DFT results

Calculations on triclinic Cr10WRe (space group P-1) with r²SCAN+rVV10 yield a volume of 12.0 Å³/atom.
Calculations on a (101)-oriented xenotime TmPO4 surface (top layer Tm, then 2 O, from the bulk band edges) with HSE06 (remark: 4f levels left out) yield a surface ionization energy of 6.50 eV.
With HSE06, we obtain for the XPS As 3d5/2 signal of ZrCuSiAs-type ZnLaAsO a binding energy from the valence band top of 39.73 eV.
With HSE06 with spin–orbit coupling, we obtain for holes in the valence band of monoclinic Cu7BaK3S6 (space group C2/m) a Seebeck coefficient at 300 K (doping 1e+18 per cm³) of 542 μV/K, a Seebeck coefficient at 300 K (doping 1e+19 per cm³) of 347 μV/K, a Seebeck coefficient at 300 K (doping 1e+20 per cm³) of 174 μV/K and a Seebeck coefficient at 300 K (doping 1e+21 per cm³) of 45 μV/K.